Calculated properties

r²SCAN+DMFT at 600 K with a fixed double counting run on tetragonal Sn2Mn2LaSr (space group P4mm), double counting: fixed, bands: r2scan, kelvin: 600, wavelength: 5000 finished: band gap in the paramagnetic state (DMFT optics) = 0.0 eV, 5000 nm optical reflectivity within DMFT = 65 %, DMFT absorption coefficient at 5000 nm = 11.4 per μm, ratio of DMFT to DFT optical spectral weight up to 0.5 eV = 49 %, DMFT solar absorptance of a flat surface = 54 %, DMFT luminous transmittance of a 10 nm thick metallic film = 33 %